Calculated properties

orthorhombic rubidium silver niobium selenide (Rb2AgNbSe4) (Fddd) by r2SCAN+rVV10 → isochoric specific heat at 298 K 0.278 J/(g K)
TlCrF4 (C2/c) by r2SCAN+U → isochoric specific heat at 298 K 0.382 J/(g K)
orthorhombic calcium cadmium antimonide (Ca2CdSb2) (Pnma) by r2SCAN+rVV10 → isochoric specific heat at 298 K 0.277 J/(g K)
orthorhombic TbScO3 (terbium scandate) (Pnma) by r²SCAN → isochoric specific heat at 298 K 0.391 J/(g K)
cubic Sr3B2N4 (Pm-3m) by r²SCAN → isochoric specific heat at 298 K 0.491 J/(g K)
monoclinic I2O5 (iodine pentoxide) (P21/c) by r2SCAN+rVV10 → isochoric specific heat at 298 K 0.407 J/(g K)
triclinic bismuth magnesium fluoride (Bi2MgF12) (P-1) by r2SCAN+rVV10 → isochoric specific heat at 298 K 0.464 J/(g K)
monoclinic SrSbF5 (P21/c) by r²SCAN → isochoric specific heat at 298 K 0.505 J/(g K)
TlMnF4 (C2/c) by r2SCAN+U → isochoric specific heat at 298 K 0.387 J/(g K)
MnAlF5 (C2/c) by r2SCAN+U → isochoric specific heat at 298 K 0.790 J/(g K)
orthorhombic cesium dysprosium zinc telluride (CsDyZnTe3) (Cmcm) by r2SCAN+rVV10 → isochoric specific heat at 298 K 0.197 J/(g K)
rhombohedral Y6SeO12 (R-3) by r²SCAN → isochoric specific heat at 298 K 0.457 J/(g K)